r2SCAN with HSE06 band edges run on CdSbS2Cl (space group Pnma, No. 62), Fe-on-Sb substitution (remark: further charges may be stable) finished: unpaired electron number in the q = +2 state = 3, unpaired electron number in the q = +1 state = 4, unpaired electron number in the q = 0 state = 5, unpaired electron number in the q = -1 state = 4
HLE17 run on Sc5Ta4S (space group I4/mmm, No. 139) finished: computed E_gap = 0.00 eV
r2SCAN+rVV10 run on Cu2InAlS4 (space group I-4) finished: bulk modulus K = 84 GPa
r2SCAN+SOC run on Ag2GeS3 (space group Imm2) (remark: The undoped crystal's own electrons and holes change the coefficient by 10 μV/K or more up to 10¹⁹ per cm³ at 300 K, up to 10²⁰ at 600 K and up to 10²⁰ at 900 K, and the second set's often at heavier doping and lower temperature too. Those values, of which some even have their sign reversed, hang on the gap, and on giving electrons and holes the same relaxation time. r2SCAN usually makes a gap too narrow. HSE06 gives these bands a gap of 0.80 eV) finished: thermoelectric power of the undoped crystal parallel to the a axis at 300 K = -158 uV/K, thermoelectric power of the undoped crystal parallel to the a axis at 600 K = -91 uV/K, thermoelectric power of the undoped crystal parallel to the a axis at 900 K = -117 uV/K, Sb (undoped, 300 K) = -254 uV/K, Sb (undoped, 600 K) = -153 uV/K, Sb (undoped, 900 K) = -111 uV/K
r2SCAN+U run on Li4FeIrO6 (space group C2, No. 5) finished: net spin moment = 0.00 Bohr magnetons per atom
r2SCAN meta-GGA run on Sr3Pd2O6 (space group C2/c), at 600 K finished: median mean free path of heat-carrying phonons = 13 nm, median speed of heat-carrying phonons = 2.8 km s⁻¹, κ-weighted median phonon relaxation time = 4.5 ps
r2SCAN meta-GGA run on Zr5CBi3 (space group P63/mcm) finished: ΔHf = -0.58 eV per atom
r2SCAN+U+rVV10 run on RbNaFe2Cl8 (space group C2/m, No. 12) finished: energy above the convex hull = 22 meV atom⁻¹, density ρ = 2.40 g/cm^3
r2SCAN meta-GGA run on AgAu5Si (space group P4/mmm) finished: ΔHf = -0.02 eV per atom
r2SCAN meta-GGA run on Y3Ni3Ge (space group C2/m, No. 12) finished: interband part of Im ε(ω) at a photon energy of 0.5 eV = 72, interband part of Im ε(ω) at a photon energy of 0.75 eV = 45, interband part of Im ε(ω) at a photon energy of 1 eV = 35, interband part of Im ε(ω) at a photon energy of 1.25 eV = 31, interband part of Im ε(ω) at a photon energy of 1.5 eV = 26, interband part of Im ε(ω) at a photon energy of 2 eV = 18
r2SCAN meta-GGA run on La2HfPd9 (space group P4/mmm, No. 123) finished: ΔHf = -0.83 eV per atom
r2SCAN+U run on MnFe3(PO4)4 (space group Pc, No. 7) finished: ΔHf = -2.23 eV per atom
r2SCAN meta-GGA run on NiGeSe (space group P21/c, No. 14) finished: 44 component of the elastic stiffness tensor in Voigt notation = 68.4 GPa, 55 component of the elastic stiffness tensor in Voigt notation = 38.5 GPa, 66 component of the elastic stiffness tensor in Voigt notation = 65.1 GPa, 15 component of the elastic stiffness tensor in Voigt notation = 13.9 GPa, 25 component of the elastic stiffness tensor in Voigt notation = 2.2 GPa, 35 component of the elastic stiffness tensor in Voigt notation = -20.0 GPa
r2SCAN meta-GGA run on YbRuSe3 (space group Pnma) finished: density ρ = 8.183 g/cm^3, average distance from each atom to its closest neighbor = 2.579 Å, a-axis lattice constant = 6.903 Å, lattice parameter b = 9.325 Å, c-axis length = 6.444 Å, first-shell ⟨d⟩ at the Se site = 2.603 Å
r2SCAN+rVV10 run on Cs2TaBr5Cl (space group I4mm, No. 107) finished: energy above the convex hull = 0.0 meV atom⁻¹, E_coh = 3.72 eV per atom, density ρ = 4.86 g/cm^3, E_form (SOC) = -1.647 eV per atom
r2SCAN+U run on Ce2ICl5 (space group Pm) finished: Ce 5d electron count per atom (filled states) = 1.5, Ce 4f electron count per atom (filled states) = 1.2, normalized first moment of the occupied Ce 4f projected density of states about the VBM = -0.22 eV, I 5p electron count per atom (filled states) = 5.2, normalized first moment of the occupied I 5p projected density of states about the VBM = -1.35 eV, Cl 3p electron count per atom (filled states) = 5.4